Compound	Symmetry	Method	Unit cell volume [Å³]	Number of atoms in the cell	Volume per atom [Å³]
tetragonal NaZnAs	P4/nmm	hybrid DFT (HSE06)	123.1	6	20.51